Compound & Space group & Functional & g(EF) [per eV per atom] \\
\hline
orthorhombic TiPaLiSe4 & Imma, No. 74 & r2SCAN+rVV10 & 0.33 \\